Calculated properties

Compound & Space group & System & Theory & Remark & Result \\
\hline
MoN & P63/mmc & dilute Ti solute on Mo's site & DFT-r2SCAN & - & enthalpy of solution at saturation -0.65 eV; misfit volume ΔV -1.5 Å³ per solute atom \\
Ti3Sb & Pm-3n & dilute Si solute & DFT-r2SCAN & it replaces Sb & enthalpy of solution at saturation 0.59 eV; misfit volume ΔV -7.8 Å³ per solute atom \\
G-phase MnAl$_{12}$ & - & dilute Si solute & DFT-r2SCAN & it replaces Al & enthalpy of solution at saturation 0.59 eV; misfit volume ΔV -2.7 Å³ per solute atom \\
Ti5Si & R32 & dilute Ga solute & DFT-r2SCAN & it replaces Si & enthalpy of solution at saturation -0.18 eV; misfit volume ΔV 3.1 Å³ per solute atom \\
tantalum monoarsenide & I4$_{1}$md, #109 & dilute Mn solute & DFT-r2SCAN & it replaces Ta & enthalpy of solution at saturation 1.23 eV; misfit volume ΔV 0.2 Å³ per solute atom; impurity magnetic moment 3.6 μ_B \\
YMg$_{2}$Cu$_{9}$ & P6$_{3}$/mmc, #194 & dilute Sn solute & DFT-r2SCAN & it replaces Mg & enthalpy of solution at saturation 0.50 eV; misfit volume ΔV 1.1 Å³ per solute atom \\
rock-salt hafnium(III) nitride & - & dilute Si solute & DFT-r2SCAN & it replaces N & enthalpy of solution at saturation 3.81 eV; misfit volume ΔV 13.8 Å³ per solute atom \\
C54 TiGe2 & Fddd & dilute Pt solute & DFT-r2SCAN & it replaces Ge & enthalpy of solution at saturation 1.65 eV; misfit volume ΔV 3.5 Å³ per solute atom \\
Y$_{3}$Cu$_{4}$Ge$_{4}$ & Immm, #71 & dilute B$_{Ge}$ & DFT-r2SCAN & - & enthalpy of solution at saturation 1.30 eV; misfit volume ΔV -10.0 Å³ per solute atom \\